formula & space group & case & theory & result \\
\hline
Mg$_2$Si$_2$AsP$_3$ & C2 & temperature: 300, mass of: As, mass: 31.0 & Boltzmann equation in r2SCAN, with As's mass set to 31 & share of the lattice thermal conductivity that is tunnelling between modes at 300 K by the Boltzmann equation in r2SCAN, with one element's mass changed 0.70 %; share of the heat-carrying phonons' scattering that is by four-phonon collisions at 300 K by the Boltzmann equation in r2SCAN, with one element's mass changed 6.7 %; free path beyond which half of the heat is carried at 300 K by the Boltzmann equation in r2SCAN, with one element's mass changed 195.7 nm; lattice thermal conductivity along a at 300 K by the Boltzmann equation in r2SCAN, with one element's mass changed 24.59 W/(m K); lattice thermal conductivity along b at 300 K by the Boltzmann equation in r2SCAN, with one element's mass changed 23.95 W/(m K); lattice thermal conductivity along c at 300 K by the Boltzmann equation in r2SCAN, with one element's mass changed 24.97 W/(m K) \\
Zn$_4$Ga$_7$Al & P-3m1 & - & r2SCAN meta-GGA & shear modulus 23.7 GPa; Young's modulus 63.6 GPa; Poisson ratio 0.34; density 6.41 g/cm³; hydrostatic bulk modulus 65.6 GPa; universal anisotropy index 1.6 \\
SrNb2O4 & Pmmn & no spin & r2SCAN meta-GGA & volume 13 Å³/atom \\
SrB2O4 & P21/c & electrons & r2SCAN + spin-orbit coupling & Seebeck coefficient at 900 K (doping 1e+18 per cm³) -732 μV/K; Seebeck coefficient at 900 K (doping 1e+19 per cm³) -534 μV/K; Seebeck coefficient at 900 K (doping 1e+20 per cm³) -339 μV/K; Seebeck coefficient at 900 K (doping 1e+21 per cm³) -161 μV/K \\